Simulation summary

We ran r2SCAN+U+rVV10 on CsCrSn2Br8 [P-1] and found that its magnitude of the Cr spin magnetic moment with spin-orbit coupling is 2.90 Bohr magnetons. When ZrTiPt [Imma] is calculated with r2SCAN, the magnitude of the Zr spin magnetic moment with spin-orbit coupling is 0.18 Bohr magnetons and the magnitude of the Ti spin magnetic moment with spin-orbit coupling is 0.17 Bohr magnetons. When Sr2MnTaO6 [I4/mmm] is calculated with r2SCAN+U, the magnitude of the Mn spin magnetic moment with spin-orbit coupling is 3.28 Bohr magnetons. When Na2TlPuCl8 [P2/m] is calculated with r2SCAN+rVV10, the magnitude of the Pu spin magnetic moment with spin-orbit coupling is 4.47 Bohr magnetons. When Ba2UBe2As4 [C2/m] is calculated with r2SCAN, the magnitude of the U spin magnetic moment with spin-orbit coupling is 1.85 Bohr magnetons and the net spin magnetic moment including spin–orbit interaction is 1.87 μB per formula unit. When Na2PuCl5 [Cmcm] is calculated with r2SCAN+rVV10, the magnitude of the Pu spin magnetic moment with spin-orbit coupling is 4.51 Bohr magnetons and the net spin magnetic moment including spin–orbit interaction is 4.86 μB per formula unit. When CsNpVBr6 [P312] is calculated with r2SCAN+U, the magnitude of the Np spin magnetic moment with spin-orbit coupling is 3.65 Bohr magnetons, the magnitude of the V spin magnetic moment with spin-orbit coupling is 2.61 Bohr magnetons and the net spin magnetic moment including spin–orbit interaction is 6.88 μB per formula unit. We ran r2SCAN on Hf2MnGa2 [C2/m] and found that its magnitude of the Hf spin magnetic moment with spin-orbit coupling is 0.13 Bohr magnetons and its magnitude of the Mn spin magnetic moment with spin-orbit coupling is 3.34 Bohr magnetons. We ran r2SCAN on Y4FeAu [C2/c] and found that its magnitude of the Y spin magnetic moment with spin-orbit coupling is 0.26 Bohr magnetons and its magnitude of the Fe spin magnetic moment with spin-orbit coupling is 2.38 Bohr magnetons. When Rb2LaPaSe4 [P2/m] is calculated with r2SCAN+rVV10, the magnitude of the Pa spin magnetic moment with spin-orbit coupling is 1.26 Bohr magnetons. When FrGdTe4 [P4/nbm] is calculated with r2SCAN+rVV10, the magnitude of the Gd spin magnetic moment with spin-orbit coupling is 7.04 Bohr magnetons. When Rb2KNpF6 [P21/c] is calculated with r2SCAN+U, the magnitude of the Np spin magnetic moment with spin-orbit coupling is 3.32 Bohr magnetons and the net spin magnetic moment including spin–orbit interaction is 3.88 μB per formula unit. We ran r2SCAN on Ti4InSb [C2/m] and found that its magnitude of the Ti spin magnetic moment with spin-orbit coupling is 0.56 Bohr magnetons. We ran r2SCAN on TlMnRhSe3 [Cmcm] and found that its magnitude of the Mn spin magnetic moment with spin-orbit coupling is 3.88 Bohr magnetons. When TaCo4Al5 [P4/mmm] is calculated with r2SCAN, the magnitude of the Co spin magnetic moment with spin-orbit coupling is 0.60 Bohr magnetons. We ran r2SCAN on AgSc2PuO8 [C2/m] and found that its magnitude of the Pu spin magnetic moment with spin-orbit coupling is 0.94 Bohr magnetons. When Cs2CrI4 [I4/mmm] is calculated with r2SCAN+U+rVV10, the magnitude of the Cr spin magnetic moment with spin-orbit coupling is 3.84 Bohr magnetons and the net spin magnetic moment including spin–orbit interaction is 4.01 μB per formula unit. When U2Ru2Sn [P4/mbm] is calculated with r2SCAN, the magnitude of the U spin magnetic moment with spin-orbit coupling is 1.39 Bohr magnetons, the magnitude of the Ru spin magnetic moment with spin-orbit coupling is 0.33 Bohr magnetons and the net spin magnetic moment including spin–orbit interaction is 2.82 μB per formula unit. When Cs2CuPuBr6 [C2/m] is calculated with r2SCAN+rVV10, the magnitude of the Pu spin magnetic moment with spin-orbit coupling is 4.62 Bohr magnetons and the net spin magnetic moment including spin–orbit interaction is 4.86 μB per formula unit. When TaCoAl [Cmcm] is calculated with r2SCAN, the magnitude of the Co spin magnetic moment with spin-orbit coupling is 1.13 Bohr magnetons. We ran r2SCAN on CmCoH4 [Cmcm] and found that its absolute local spin moment on curium including SOC is 6.13 Bohr magnetons and its magnitude of the Co spin magnetic moment with spin-orbit coupling is 1.29 Bohr magnetons. When Na2PaIrO6 [C2/m] is calculated with r2SCAN, the magnitude of the Ir spin magnetic moment with spin-orbit coupling is 0.64 Bohr magnetons. We ran r2SCAN+rVV10 on EuRe2O8 [P-3m1] and found that its magnitude of the Eu spin magnetic moment with spin-orbit coupling is 6.50 Bohr magnetons and its net spin magnetic moment including spin–orbit interaction is 6.97 μB per formula unit. When CrPd3Au12 [P4/mmm] is calculated with r2SCAN, the magnitude of the Cr spin magnetic moment with spin-orbit coupling is 3.84 Bohr magnetons.